[r2SCAN+U shifted to the HSE06 gap] SrMnSeO6 (space group P312): ordinary-ray index of refraction at a wavelength of 589 nm = 2.15, RI at 589 nm (along c) = 1.96
[vdW-DF-cx] RuPd3Si3Ge (space group Pm): computed band-gap energy = 0.00 eV
[r2SCAN meta-GGA] Zr4InBiN2 (space group P-6m2): number of electrons in occupied 6s states per Bi atom = 1.7, bismuth 6s band centre (filled states only, Fermi level at zero) = -11.97 eV, number of electrons in occupied 6p states per Bi atom = 3.3, bismuth 6p band centre (filled states only, Fermi level at zero) = -3.72 eV, number of electrons in occupied 2p states per N atom = 4.0, nitrogen 2p band centre (filled states only, Fermi level at zero) = -5.48 eV
[rev-vdW-DF2] YAl (space group Cmcm), (001) face, 8.8 Å slab: E_vac − EF = 3.72 eV
[r2SCAN meta-GGA] BaMg2N2 (space group P-3m1), (01-11) surface: surface IP = 2.54 eV
[DFT (PBEsol)] Mg2ScWO6 (space group C2/m): bulk modulus B0 = 182 GPa
[r2SCAN+rVV10] α-TiNBr (space group Pmmn), self-trapped electron (remark: no self-trapped carrier was found): self-trapping energy EST = 0.00 eV
[r2SCAN meta-GGA] TiPd4Al5 (space group P4/mmm), calculated at 300 K: frequency at 50% cumulative lattice thermal conductivity = 79 cm^-1, frequency at 90% cumulative lattice thermal conductivity = 265 cm^-1
[r2SCAN meta-GGA] LaNiRhSbP (space group P4/nmm), (001) face, La-terminated, with Rh beneath: E_vac − EF = 2.51 eV
[r2SCAN+rVV10] NaCl-type BaPo: volume per atom = 45.6 Å^3/atom
[r2SCAN meta-GGA] Co6RhPt (space group P4/mmm): Fermi-level density of states g(EF) in the presence of SOC = 0.66 per eV per atom, atomisation energy per atom including spin-orbit effects = 4.81 eV atom⁻¹
[r2SCAN meta-GGA] MgSnO3 (space group Amm2): volume per atom = 16.7 Å^3/atom